At the revPBE level, Bi7O5F11 (C2, No. 5) shows a formation energy of -1.91 eV per atom.
According to HSE06+D3(BJ), Al4TeSeS2 (R3m) has a formation energy of -0.76 eV per atom.
According to DFT-r2SCAN, InCoV4CaSi (C2/m, No. 12) has a formation energy of -0.36 eV per atom.
According to DFT-PBEsol, Sn2SrBaSe4 (P2/m, No. 10) has a formation energy of -1.20 eV per atom.
According to DFT-r2SCAN, SrLuAuSTe2 (Cmcm) has a formation energy of -1.44 eV per atom.
At the r²SCAN+rVV10 level, Y4Te2SeS4 (C2/m) shows a formation energy of -2.06 eV per atom.
At the r²SCAN+rVV10 level, NaLiCeCl6 (P-31c) shows a formation energy of -2.22 eV per atom.
According to PET-MAD-S 1.6 (machine-learned potential), TlHBr (Immm, No. 71) has a formation energy of -0.69 eV per atom.
At the DFT-r2SCAN level, NiCoGe4 (P4/mmm, No. 123) shows a formation energy of -0.08 eV per atom.
At the DFT-r2SCAN level, Cu2La3Si4 (C2/m, No. 12) shows a formation energy of -0.66 eV per atom.
At the r²SCAN+rVV10 level, Tl2Li2GeTe4 (Fmm2, No. 42) shows a formation energy of -0.54 eV per atom.
At the optB88-vdW level, Au2TlSb (P4/mmm, No. 123) shows a formation energy of 0.11 eV per atom.
According to PET-OMat-S (machine-learned potential), Ga2CuLiSeS3 (Cm, No. 8) has a formation energy of -0.76 eV per atom.
According to r²SCANh, WTaNaO6 (P3, No. 143) has a formation energy of -2.58 eV per atom.
At the r²SCAN+rVV10 level, TlDy2InSe4 (R-3m) shows a formation energy of -1.55 eV per atom.
At the DFT-r2SCAN level, Co3MgSi7 (R-3c, No. 167) shows a formation energy of -0.24 eV per atom.
According to r²SCAN+U, double perovskite Ca2MnReO6 (P21/c) has a formation energy of -2.59 eV per atom.
At the DFT-r2SCAN level, galena (lead sulphide) shows a formation energy of -0.67 eV per atom. When it is measured, the formation enthalpy is -100.4 kJ/mol (298 K).
According to r²SCAN+rVV10, indium titanate (In2TiO5) (Pnma, No. 62) has a formation energy of -2.37 eV per atom.
According to DFT-r2SCAN, Mg4InSn3 (Pmmm) has a formation energy of -0.10 eV per atom.
According to DFT-r2SCAN, CuLiP3O9 (P2_12_12_1, No. 19) has a formation energy of -2.16 eV per atom.
According to DFT-r2SCAN, AlNb4SiC2 (P-6m2, No. 187) has a formation energy of -0.60 eV per atom.
According to r²SCAN+U, CsCaNpCl6 (P-31c) has a formation energy of -2.49 eV per atom.
At the rev-vdW-DF2 level, Nb2PdSe6 (C2/m, No. 12) (remark: doubtful: it includes the strain energy of another functional's geometry) shows a formation energy of -0.68 eV per atom.